Calculated properties

Compound; Space group; Case; Method; Remark; Result
cubic SrRuO3; Pm-3m; Sr 3d core level, reference: strontium, in space group 225; r²SCAN; -; "binding energy with respect to EF 133.14 eV; chemical shift of the core level -1.06 eV; initial-state component of the XPS chemical shift -2.21 eV; core-hole screening contribution to the binding energy shift 1.15 eV"
hexagonal tricobalt nitride; -; [0001] axis strained uniaxially by +0.75%; LDA; -; "N(E) within ~0.2 eV of EF 1.332 states/eV per atom; spin polarisation near the Fermi level -38.53 %; largest local spin magnetic moment μ_spin 0.769 μ_B"
Pb3Ge5Se2Te6; Cm; [100] axis strained uniaxially by +1%; LDA; -; theoretical lowest direct bandgap 0.456 eV
Sc5Al2Sb; I4/mcm; -; r²SCAN; -; total magnetic moment per atom 0.00 μ_B/atom
paracostibite (cobalt sulfoantimonide); -; S vacancy (V_S); r²SCAN with HSE06 band edges; further charges may be stable; "unpaired-spin count for q = 0 0.00; unpaired-spin count for q = -1 1"
In3AsSe3; Cm; -; r²SCAN's bands fitted to HSE06's (with spin-orbit coupling); -; input bandgap (HSE06+SOC) 0.91 eV
BaAlSi4O3N5; Cmc21; -; r²SCAN; -; "average vibrational frequency of the barium atoms 80 cm⁻¹; average vibrational frequency of the aluminum atoms 477 cm⁻¹; average vibrational frequency of the silicon atoms 552 cm⁻¹; average vibrational frequency of the oxygen atoms 498 cm⁻¹; average vibrational frequency of the nitrogen atoms 651 cm⁻¹"
CsI2Cl5; P21/m; -; r²SCAN+rVV10; -; "shear modulus G 5.3 GPa; Young modulus 14 GPa"
Cu3(AsO4)2 (copper(II) orthoarsenate); P-1; (011) slab, terminated by Cu over O, from the bulk band edges; r²SCAN; -; E_vac − E_VBM 6.88 eV
ZrNSe; P21/m; -; r²SCAN+rVV10; -; "shear modulus G 27 GPa; Young modulus 67 GPa"
MnTe2 (manganese ditelluride); Pnnm; -; r²SCAN; -; "elastic tensor component C11 91.5 GPa; elastic tensor component C12 29.0 GPa; elastic tensor component C13 18.6 GPa; elastic tensor component C22 79.1 GPa; elastic tensor component C23 21.4 GPa; elastic tensor component C33 53.9 GPa"
Ca2ScPt4Si3; P-4m2; -; r²SCAN; -; "Drude plasma frequency 3.60 eV; root mean square (RMS) electron velocity on the Fermi surface 4.70 ×10⁵ m/s; ρ·λ 18.2 ×10⁻¹⁶ Ω m²; minimum unscreened plasma frequency 2.72 eV; largest principal value of ωp 3.97 eV; product of resistivity and electron mean free path along the most favourable axis 15.0 ×10⁻¹⁶ Ω m²"